Simulation summary

Within r2SCAN+U, a random alloy of Gd2MoTiO7 [I41/a] is found to have an E_mix of 6.5 meV atom⁻¹, a symmetric Margules parameter W of 0.144 eV per shared site, a mass per unit volume of 6.96 g cm⁻³ and a relative volume deviation from Vegard's law of 0.1 %.
Within r²SCAN, a randomly substituted solid solution of Sc0.5Mg0.5Ni2Sn [Fm-3m] is found to have an E_mix of 7.2 meV atom⁻¹, a symmetric Margules parameter W of 0.115 eV per shared site, a mass per unit volume of 7.67 g cm⁻³ and a relative volume deviation from Vegard's law of 0.3 %.
A random alloy of Hf0.733Zn0.267Rh [Pm-3m] was studied in r²SCAN (remark: The cell didn't keep the structure that is given, since it was strained by 7%, so its values are those of a distorted form), where its E_mix equals -105.2 meV atom⁻¹, its symmetric Margules parameter W equals -1.075 eV per shared site, its mass per unit volume equals 12.87 g cm⁻³ and its relative volume deviation from Vegard's law equals 1.4 %.